Within r²SCAN+rVV10, the Al<sub>2</sub>SiTe(100) surface (I-42d) is found to have a surface energy σ of 0.91 J m⁻².

When In2S3 (I41/amd) is measured, the formation enthalpy is -356 kJ/mol. Within r2SCAN, In<sub>2</sub>S<sub>3</sub> (indium sulfide) (C2/m) is found to have a ΔH<sub>f</sub> of -0.73 eV/atom.

Ag3Zn (C2/m) was studied in r2SCAN, where its CIE L* equals 95, its color coordinate a* equals -2, its CIELAB yellow-blue coordinate b* equals 16 and its chroma (C*<sub>ab</sub>) equals 16.

Within HSE06 with spin–orbit coupling, Zn0.5Cd0.5S/In0.125Al0.875P on GaAs0.25P0.75(110) (remark: this method failed a lab check: barrier for electrons) is found to have a CBO (In<sub>0.125</sub>Al<sub>0.875</sub>P − Zn<sub>0.5</sub>Cd<sub>0.5</sub>S) of 0.184 eV.

Within HSE06, InMg<sub>2</sub>MoO<sub>6</sub> (R3) (+2% biaxial strain in the (0001) plane) is found to have a magnetic moment per atom of 0.10 μB per atom.

Within r2SCAN, Fe<sub>5</sub>Si<sub>4</sub>Y<sub>2</sub> (Fmmm) is found to have an electron occupation of the 4d subshell per yttrium atom of 2.2, a centroid of the occupied Y 4d PDOS (E<sub>F</sub> = 0) of -2.51 eV, an electron occupation of the 3d subshell per iron atom of 6.9, a centroid of the occupied Fe 3d PDOS (E<sub>F</sub> = 0) of -2.54 eV, an electron occupation of the 3p subshell per silicon atom of 3.1 and a centroid of the occupied Si 3p PDOS (E<sub>F</sub> = 0) of -3.65 eV.

Ba<sub>7</sub>F<sub>34</sub>Fe<sub>6</sub>Mn (C2/m) was studied in r²SCAN+U and HSE06, where its highest polar longitudinal optical phonon frequency equals 584 1/cm.

Na<sub>4</sub>Np<sub>3</sub>PaSe<sub>8</sub> (R-3m) was studied in r²SCAN+rVV10, where its average atomic basin volume of sodium from Bader analysis equals 9.5 Å3, its average atomic basin volume of protactinium from Bader analysis equals 21.9 Å3, its average atomic basin volume of neptunium from Bader analysis equals 22.2 Å3 and its average atomic basin volume of selenium from Bader analysis equals 36.6 Å3.

Within r2SCAN, CaMgZn (P-62m) is found to have a Ca 3d partial density of states at the Fermi level per eV per Ca atom of 0.91 and a Zn 3d partial density of states at the Fermi level per eV per Zn atom of 0.005.

FeB-type hafnium monoboride (Pnma) was studied in r2SCAN, where its average volume per atom equals 12.9 Å^3/atom.

Within r²SCAN+rVV10, from the Fermi surface, Bi<sub>2</sub>Sc<sub>5</sub>Tl<sub>2</sub> (Cmce) is found to have a mean plasma energy ħω_p of 1.03 eV.

AuBiIn (F-43m) was studied in r2SCAN, where its lowest optical-branch frequency at the BZ center (negative for an imaginary mode) equals 77.64 1/cm.

Within HSE06, cubic MnInCr4Se8 (F-43m, cubic) is found to have a calculated energy gap of 0.00 eV.

Within r²SCAN+U shifted to the HSE06 gap, FeTi<sub>2</sub>O<sub>5</sub> (iron dititanate) (C2/c) is found to have a long-wavelength index of refraction of 2.39, an electronic dielectric constant of 5.70, a refractive index n (λ = 589 nm) of 2.82, a static electronic birefringence of 0.061, a birefringence Δn at 589 nm of 0.385 and a lowest photon energy with direct absorption coefficient α<sub>dir</sub> ≥ 1 μm⁻¹ of 2.04 eV.

Within HSE06, electrons in DySe<sub>2</sub>Tl (R-3m) is found to have a 900 K Seebeck coefficient when doped to 1e+18 carriers per cubic centimeter of -764 uV/K, a 900 K Seebeck coefficient when doped to 1e+19 carriers per cubic centimeter of -566 uV/K, a 900 K Seebeck coefficient when doped to 1e+20 carriers per cubic centimeter of -368 uV/K and a 900 K Seebeck coefficient when doped to 1e+21 carriers per cubic centimeter of -180 uV/K.

the AcCuF<sub>6</sub>(11-20) surface (R-3m) (3.6 Å film) was studied in HSE06, where its surface ionization potential (IP) equals 10.25 eV.

Co<sub>8</sub>H<sub>15</sub>Li<sub>13</sub>Ni<sub>8</sub> (I4/mmm) was studied in r2SCAN, where its average volume per atom equals 8.7 Å^3/atom.

Within r2SCAN, AuMoTi<sub>2</sub> (Fm-3m) is found to have a magnetic moment per atom of 0.00 μB per atom.

Within r2SCAN, orthorhombic Na2UTeO7 (Ama2, orthorhombic) is found to have an electron density-of-states effective mass of 20 m0, a CB effective density of states at 300 K of 2.3e+21 cm⁻³, an energy separation to the next conduction band of 0.00 eV, an effective hole mass of 8.4 m0, a m<sub>h</sub>* (DOS) of 13 m0 and an effective density of states for holes at T = 300 K of 1.1e+21 cm⁻³.

Within HSE06, CuGaTe<sub>4</sub>Zn<sub>2</sub> (I-42m) is found to have a ΔH<sub>f</sub> of -0.52 eV/atom.

Ag<sub>2</sub>O<sub>4</sub>PbSn (P-6m2) (at 12 GPa) was studied in r2SCAN (remark: doubtful: the gap is so narrow that the bands may be crossed or inverted), where its calculated energy gap equals 0.08 eV.

Cl<sub>8</sub>CuK<sub>2</sub>U (P2/m) was studied in r²SCAN+U, where its energy above the hull (EAH) equals 76 meV per atom and its volumetric mass density equals 2.82 g cm⁻³.

A neutral indium-on-arsenic antisite defect (In<sub>As</sub>) in As<sub>2</sub>Ga<sub>3</sub>InSb<sub>2</sub> (C2) (32-atom cell) was studied in HSE06, where its calculated electronic gap between occupied and empty levels equals 0.000 eV.

Within r²SCAN+rVV10, Cl<sub>6</sub>CsIn<sub>3</sub>K<sub>2</sub> (C2/m) is found to have an energy separation between the two highest valence bands of 0.55 eV.